* Ag2MgSiTe4 (I-42m): r2SCAN, harmonic r2SCAN ratio of the top to the bottom of the first phonon gap (1 if gapless) 1.41, zero-point energy EZP from r2SCAN phonons 25.3 meV per atom, DFT (r2SCAN) vibrational entropy at T = 298 K 343.2 J/(mol K)
* BaThO3 (R3c): r2SCAN+rVV10, harmonic r2SCAN ratio of the top to the bottom of the first phonon gap (1 if gapless) 1.05, zero-point energy EZP from r2SCAN phonons 42.5 meV per atom, DFT (r2SCAN) vibrational entropy at T = 298 K 156.0 J/(mol K)
* NaHgAsO4 (Cmcm): r2SCAN, harmonic r2SCAN ratio of the top to the bottom of the first phonon gap (1 if gapless) 1.04, zero-point energy EZP from r2SCAN phonons 61.7 meV per atom, DFT (r2SCAN) vibrational entropy at T = 298 K 179.2 J/(mol K)
* InAlSb2 (P-4m2): r2SCAN, harmonic r2SCAN ratio of the top to the bottom of the first phonon gap (1 if gapless) 1.07, zero-point energy EZP from r2SCAN phonons 29.0 meV per atom, DFT (r2SCAN) vibrational entropy at T = 298 K 151.6 J/(mol K)